1. spinel ZnSc₂O₄, V_O: r²SCAN with HSE06 band edges (remark: further charges may be stable) emission linewidth at 300 K for hole capture by the +1 charge state 0.69 eV
2. MgCd₄Te₅ (space group R3m, No. 160), Cr_Mg: r²SCAN+rVV10 with HSE06 band edges emission linewidth at 300 K for hole capture by the -1 charge state 0.21 eV
3. monoclinic BaSi₂O₅, As_Si, 8f site at (0.07, 0.11, 0.77): r²SCAN with HSE06 band edges (remark: further charges may be stable) emission linewidth at 300 K for hole capture by the -1 charge state 0.78 eV
4. double perovskite Ca₃WO₆, F_O, Wyckoff position 4e at (0.26, 0.73, 0.43): r²SCAN with HSE06 band edges (remark: further charges may be stable) emission linewidth at 300 K for hole capture by the 0 charge state 0.71 eV
5. V₂Te₂O₉ (space group P2₁/c, No. 14), Mo_V, Wyckoff position 4e at (-0.0, 0.25, 0.04): r²SCAN with HSE06 band edges (remark: further charges may be stable) emission linewidth at 300 K for hole capture by the 0 charge state 0.58 eV
6. cubic Y2O3 (space group Ia-3), Ba on Y's site, site 8a at 0 0 0: DD-RSH-CAM (remark: further charges may be stable) emission linewidth at 300 K for electron capture by the 0 charge state 0.70 eV
7. NaRhZrO₄ (space group Imma, No. 74), Rh_Zr: r²SCAN with HSE06 band edges (remark: further charges may be stable; Its formation energy is below zero at every Fermi level, so either the crystal takes up this defect in bulk, or a competing phase that would limit it isn't listed) emission linewidth at 300 K for electron capture by the 0 charge state 0.41 eV
8. wurtzite GaSb (space group P63mc), interstitial Sb: r²SCAN+rVV10 with HSE06 band edges emission linewidth at 300 K for electron capture by the +1 charge state 0.18 eV
9. MgCu2SiTe4 (space group I-42m), Ho atom occupying a Cu lattice site: r²SCAN+rVV10 with HSE06 band edges (remark: further charges may be stable) emission linewidth at 300 K for hole capture by the 0 charge state 0.31 eV
10. 2H-WSe2 (space group P63/mmc), Ge on Se's site: r²SCAN+rVV10 with HSE06 band edges emission linewidth at 300 K for electron capture by the 0 charge state 0.31 eV
11. zinc-blende ZnSe, Zr_Zn: r²SCAN with HSE06 band edges (remark: further charges may be stable) emission linewidth at 300 K for hole capture by the +1 charge state 0.31 eV
12. sinoite (Si₂ON₂), Auᵢ: HSE (remark: further charges may be stable) emission linewidth at 300 K for hole capture by the 0 charge state 0.69 eV
13. Mg₄TiN₄ (space group P1̄, No. 2), Mgᵢ: r²SCAN with HSE06 band edges (remark: further charges may be stable) emission linewidth at 300 K for hole capture by the +1 charge state 0.50 eV
14. Ba₃(BO₃)P (space group P6₃/mmc, No. 194), V_P: r²SCAN with HSE06 band edges (remark: further charges may be stable) emission linewidth at 300 K for electron capture by the +2 charge state 0.39 eV
15. Ba₃As₂P₄O₁₆ (space group C2/c, No. 15), Ge_As: r²SCAN with HSE06 band edges emission linewidth at 300 K for electron capture by the 0 charge state 0.90 eV
16. SrSeO₃ (space group P2₁/c, No. 14), N_O, Wyckoff position 4e at (0.35, -0.06, 0.77): r²SCAN+rVV10 with HSE06 band edges (remark: further charges may be stable) emission linewidth at 300 K for electron capture by the 0 charge state 0.66 eV